TlSnGaF6 (P3) was studied in HSE06+BSE, where its electron–hole binding energy of the lowest direct excitonic state equals 0.837 eV, its E$_{X}$ (lowest bright state) equals 4.643 eV and its refractive index n at 589 nm with electron-hole interaction equals 1.906.
Cs$_{2}$YInI$_{6}$ (#123) was studied in MACE-MPA-0 (machine-learned potential), where its polycrystalline shear modulus in the Voigt-Reuss-Hill approximation equals 5.43 GPa, its Young's modulus (Voigt–Reuss–Hill average) equals 13.71 GPa, its elastic stiffness coefficient c$_{11}$ equals 28.38 GPa, its elastic stiffness coefficient c$_{12}$ equals -0.24 GPa, its elastic stiffness coefficient c$_{13}$ equals 1.61 GPa and its elastic stiffness coefficient c$_{33}$ equals 23.54 GPa.